Compound, Symmetry, Functional, Remark, Result
MgZn, "Pmma, No. 51", PET-OMAD-S (machine-learned potential), -, cell volume 68.78 Å³; number of formula units Z 2
Al4As3Sb, "Pmm2, No. 25", GGA-PBEsol, -, unit cell volume 195.3 Å³; number of atoms in the cell 8
Y3N, "P63/mcm, No. 193", r²SCAN, -, cell volume V 200.2 Å³; number of atoms in the cell 8
W3Al2Si4, "C2, No. 5", r²SCAN, -, unit cell volume (Z = 2) 250.0 Å³
SnTa2O6, Cm, HSEsol, -, unit cell volume 733.3 Å³; number of atoms in the cell 54
SiGe, "P63/mmc, No. 194", GGA-PBEsol, -, cell volume 70.94 Å³; number of formula units Z 2; volume per atom 17.73 Å³
FrRhF6, "R-3, No. 148", GGA-PBEsol, -, unit-cell volume (hexagonal axes) 444.2 Å³; number of formula units Z 3
Au2C2N2TeSe, "P3m1, No. 156", r²SCAN, -, volume of the unit cell 421.8 Å³; number of formula units Z 2; volume per atom 26.36 Å³
MoTiC2, "P-3m1, No. 164", SevenNet-0 (machine-learned potential), -, cell volume (Z = 1) 42.38 Å³; volume per atom 10.60 Å³
Y4CoSe3, Pm-3m, r²SCAN, -, unit cell volume (8 atoms) 190.2 Å³
HfZrSn2S8, "P2/m, No. 10", r2SCAN+D3(BJ), -, unit cell volume 275.2 Å³; number of formula units Z 1
α-WSi2, -, PW91, -, conventional cell volume 82.49 Å³; number of formula units Z 2
Hf4Mn, "I4/m, No. 87", HSE, -, cell volume 200.6 Å³; number of formula units Z 2
Sc4InN5, Immm, r²SCAN, -, volume of the conventional unit cell 232.7 Å³; number of formula units Z 2
MnWAl2, "P4/mmm, No. 123", GGA-PBE, -, volume of the conventional unit cell 58.05 Å³; number of formula units Z 1
CoCuAg8, Cmmm, r²SCAN, not the ground state, cell volume (20 atoms) 324.5 Å³; volume per atom 16.23 Å³
La5Mg8Ge8, C2/m, r²SCAN, -, cell volume (Z = 2) 1018 Å³; volume per atom 24.23 Å³
SnSiGe2, P31m, PET-OMat-S (machine-learned potential), -, volume of the conventional unit cell (12 atoms) 311.4 Å³
Ti5O2, "C2/c, No. 15", r²SCAN, -, unit cell volume 362.3 Å³; number of atoms in the cell 28
K3Fe5S9, P-3m1, r2SCAN+rVV10, -, unit-cell volume (Z = 1) 350.9 Å³
KCu2Cl3, "Immm, No. 71", r2SCAN+rVV10, -, cell volume 255.2 Å³; number of atoms in the cell 12
WAsTe, "R-3m, No. 166", r2SCAN+rVV10, -, "unit-cell volume (hexagonal axes, Z = 6) 402.3 Å³; volume per atom 22.35 Å³"
zinc blende InN, -, PET-OMAD-S (machine-learned potential), -, conventional cell volume 124.3 Å³; number of atoms in the cell 8; volume per atom 15.54 Å³
Hf(CN2)2, "Pbcn, No. 60", HSEsol, -, unit cell volume (28 atoms) 454.7 Å³